First-principles data

| formula | space group | case | functional | result |
|---|---|---|---|---|
| C8H12CoN2O4S | Pmc21 | (100) surface, ending in O over CoSO2, from the bulk band edges | r2SCAN+rVV10 | surface electron affinity 5.13 eV |
| TiP2S6 | Fdd2 | - | r2SCAN | elastic constant (C44) 13.9 GPa; elastic constant (C55) 1.7 GPa; elastic constant (C66) 10.2 GPa |